DFT results

BaSr3Pd2O4F4 (No. 99) by r2SCAN => Curie temperature 11 K, magnetic transition temperature (MFA) 26 K, asymptotic Curie temperature 26 K, total magnon bandwidth W_mag 187 meV